{"formula": "Be₃Sb₂", "sg": "Ia3̄", "xc": "r2SCAN meta-GGA", "cell volume V (80 atoms) [Å³]": 1529}
{"formula": "NbTaK₂O₆", "sg": "Pm", "xc": "GGA-PBEsol", "cell volume V [Å³]": 127.2, "number of atoms in the cell": 10}
{"formula": "VF₄", "sg": "Fdd2", "xc": "r²SCAN+U+rVV10", "cell volume V [Å³]": 952.8, "number of atoms in the cell": 80}
{"formula": "HfCl₃", "sg": "P3̄1m", "xc": "PBE+D3(BJ)", "cell volume V (8 atoms) [Å³]": 187.8, "volume per atom [Å³]": 23.47}
{"formula": "CdMgSeTe", "sg": "R3m", "xc": "r2SCAN meta-GGA", "cell volume V (hexagonal axes) [Å³]": 369.6, "number of formula units Z": 3}
{"formula": "Lu2NiZn", "sg": "Amm2", "xc": "HISS", "cell volume V (Z = 2) [Å³]": 164.4}
{"formula": "tetragonal Mo2B", "sg": "I4/mcm", "xc": "r2SCAN meta-GGA", "cell volume V (12 atoms) [Å³]": 145.7}
{"formula": "PbSi₂CGe₂", "sg": "P3m1", "xc": "revPBE", "cell volume V (Z = 1) [Å³]": 128.7, "volume per atom [Å³]": 21.45}